With DFT-r2SCAN, we obtain for Ga2Zn6Ag3BO12 (I222, no. 23) a longest Zn bond length in the first coordination shell of 2.010 Å.